DFT results

HSE06 hybrid DFT run on glassy In–O (40 at.% In and 60 at.% O), Ga atom occupying an In site (remark: this method missed its lab check; a learned potential made the glass; only 3 of 6 sites gave a value) finished: trap level σ over sites (vertical transition +1 → 0, energies from E_v) = 0.47 eV
HSE06 hybrid DFT run on glassy silicon-nitrogen (42.9 at.% Si and 57.1 at.% N), Ti interstitial (remark: this method missed its lab check in oxides; a learned potential made the glass; only 2 of 6 sites gave a value) finished: trap level σ over sites (vertical transition +2 → +1, energies from E_v) = 0.09 eV
HSE06 hybrid DFT run on glassy Ti–O (33.3 at.% Ti and 66.7 at.% O), Mo atom occupying a Ti site (remark: this method missed its lab check; a learned potential made the glass) finished: trap level σ over sites (vertical transition +2 → +1, energies from E_v) = 0.15 eV, trap level σ over sites (vertical transition +1 → +2, energies from E_v) = 0.08 eV, trap level σ over sites (vertical transition 0 → +1, energies from E_v) = 0.11 eV, trap level σ over sites (vertical transition -1 → 0, energies from E_v) = 0.22 eV
HSE06 hybrid DFT run on glassy Zr–Si–O (16.7 at.% Zr, 16.7 at.% Si and 66.7 at.% O), C atom occupying an O site (remark: this method missed its lab check; a learned potential made the glass) finished: trap level σ over sites (vertical transition +2 → +1, energies from E_v) = 0.22 eV, trap level σ over sites (vertical transition +1 → +2, energies from E_v) = 0.53 eV, trap level σ over sites (vertical transition +1 → 0, energies from E_v) = 0.41 eV, trap level σ over sites (vertical transition 0 → +1, energies from E_v) = 1.01 eV, trap level σ over sites (vertical transition -1 → 0, energies from E_v) = 0.41 eV, trap level σ over sites (vertical transition -1 → -2, energies from E_v) = 0.56 eV
HSE06 hybrid DFT run on glassy In–Ga–Zn–O (14.3 at.% In, 14.3 at.% Ga, 14.3 at.% Zn and 57.1 at.% O), Ga vacancy defect (remark: this method missed its lab check; a learned potential made the glass; often inside a band) finished: trap level σ over sites (vertical transition -2 → -3, energies from E_v) = 0.26 eV
HSE06 hybrid DFT run on glassy Sr–Ti–O (20 at.% Sr, 20 at.% Ti and 60 at.% O), Ge atom occupying a Ti site (remark: this method missed its lab check; a learned potential made the glass; only 2 of 6 sites gave a value) finished: trap level σ over sites (vertical transition -1 → 0, energies from E_v) = 0.06 eV
HSE06 hybrid DFT run on glassy Nb–O (28.6 at.% Nb and 71.4 at.% O), O interstitial (remark: this method missed its lab check; a learned potential made the glass) finished: trap level σ over sites (vertical transition +1 → 0, energies from E_v) = 0.49 eV, trap level σ over sites (vertical transition 0 → +1, energies from E_v) = 0.08 eV, trap level σ over sites (vertical transition -1 → -2, energies from E_v) = 0.31 eV
HSE06 hybrid DFT run on glassy Y–O (40 at.% Y and 60 at.% O), Ni interstitial (remark: this method missed its lab check; a learned potential made the glass) finished: trap level σ over sites (vertical transition +3 → +2, energies from E_v) = 0.35 eV, trap level σ over sites (vertical transition +2 → +1, energies from E_v) = 0.46 eV, trap level σ over sites (vertical transition +1 → +2, energies from E_v) = 0.37 eV, trap level σ over sites (vertical transition 0 → +1, energies from E_v) = 0.21 eV
HSE06 hybrid DFT run on glassy La–Al–O (20 at.% La, 20 at.% Al and 60 at.% O), P atom occupying an Al site (remark: this method missed its lab check; a learned potential made the glass; only 2 of 6 sites gave a value) finished: trap level σ over sites (vertical transition +1 → +2, energies from E_v) = 0.29 eV, trap level σ over sites (vertical transition +1 → 0, energies from E_v) = 0.35 eV
HSE06 hybrid DFT run on glassy Ta–O (28.6 at.% Ta and 71.4 at.% O), C atom occupying an O site (remark: this method missed its lab check; a learned potential made the glass; only 3 of 6 sites gave a value) finished: trap level σ over sites (vertical transition +2 → +1, energies from E_v) = 0.12 eV
HSE06 hybrid DFT run on amorphous Zr2Al2O7, H on O's site (remark: this method missed its lab check; a learned potential made the glass; only 3 of 6 sites gave a value) finished: trap level σ over sites (vertical transition 0 → +1, energies from E_v) = 0.14 eV
HSE06 hybrid DFT run on glassy Al–Hf–O (25 at.% Al, 12.5 at.% Hf and 62.5 at.% O), C interstitial (remark: this method missed its lab check; a learned potential made the glass) finished: trap level σ over sites (vertical transition +3 → +4, energies from E_v) = 0.78 eV, trap level σ over sites (vertical transition +3 → +2, energies from E_v) = 0.61 eV, trap level σ over sites (vertical transition +2 → +1, energies from E_v) = 0.17 eV, trap level σ over sites (vertical transition +1 → +2, energies from E_v) = 0.25 eV, trap level σ over sites (vertical transition +1 → 0, energies from E_v) = 0.27 eV, trap level σ over sites (vertical transition 0 → +1, energies from E_v) = 0.26 eV